Computed values

r2SCAN+SOC predicts that Pd2AuTe6 (space group P-31m) (P-31m site ordering, fraction of unlike pairs = 67%) has a theoretical bandgap energy of 0.00 eV.

rMS-RPBEl predicts that C6H14N4O4S2 (space group P-1) (at p = 2 GPa) has a theoretical bandgap energy of 2.68 eV.